Calculated properties

Q: What does r2SCAN and r2SCAN+rVV10 give for rhombohedral CaLaAsS (R3m, rhombohedral)?
A: The largest Pockels coefficient is 4.60 pm/V, the largest n3r is 90.0 pm/V and the largest n3r over the permittivity along the field is 5.43 pm/V.

Task: estimate the r2SCAN+U result for Ni2CrSnO6 (R3).
Answer: volume 10.2 Å³/atom